{"compound": "C₃Ta₂Zr", "space_group": "C2/c, no. 15", "method": "PBE", "cell volume V (24 atoms) [Å³]": 282.0}